{"formula": "PbCrS2", "sg": "P4/nmm", "xc": "DFT (r2SCAN)", "unit cell volume [Å³]": 182.7, "number of formula units Z": 2, "volume per atom [Å³]": 22.84}
{"formula": "FePCl", "sg": "Pmn2_1", "xc": "DFT (PBEsol)", "cell volume [Å³]": 86.20, "number of atoms in the cell": 6}
{"formula": "Sn7Si", "sg": "P3m1", "xc": "GFN1-xTB (tight binding)", "unit cell volume [Å³]": 260.4, "number of formula units Z": 1, "volume per atom [Å³]": 32.55}
{"formula": "CaSc2ZrO6", "sg": "R-3", "xc": "DFT (PBEsol)", "unit-cell volume (hexagonal axes) [Å³]": 416.0, "number of atoms in the cell": 30, "volume per atom [Å³]": 13.87}
{"formula": "CoBC4N4", "sg": "C2/c", "xc": "DFT (PBEsol)", "unit cell volume (Z = 4) [Å³]": 513.6}
{"formula": "BiAsTe3", "sg": "R3m", "xc": "optB86b-vdW", "unit cell volume (hexagonal axes) [Å³]": 468.6, "number of formula units Z": 3, "volume per atom [Å³]": 31.24}
{"formula": "BiInO2", "sg": "R-3m", "xc": "r2SCAN+rVV10", "cell volume (hexagonal axes, Z = 3) [Å³]": 199.8}
{"formula": "La2IrSn2", "sg": "C2/m", "xc": "DFT (r2SCAN)", "cell volume V (Z = 4) [Å³]": 568.0, "volume per atom [Å³]": 28.40}
{"formula": "Y2PdAu3Ga4", "sg": "P-4m2", "xc": "DFT (r2SCAN)", "conventional cell volume (10 atoms) [Å³]": 192.2}
{"formula": "rock-salt BaSe", "sg": "Fm-3m", "xc": "r2SCAN+rVV10", "unit cell volume [Å³]": 288.6, "number of formula units Z": 4}
{"formula": "OsPS", "sg": "P2_1/c", "xc": "r2SCAN+rVV10", "volume of the unit cell [Å³]": 181.0, "number of formula units Z": 4, "volume per atom [Å³]": 15.08}
{"formula": "Nb4AlSn2Si", "sg": "I4/mcm", "xc": "DFT (r2SCAN)", "unit cell volume [Å³]": 570.9, "number of formula units Z": 4}